First-principles data

[PET-OMAD-S (machine-learned potential)] Cs2Pb2Cl3Br3 (space group P-4m2): unit cell volume (10 atoms) = 380.7 Å³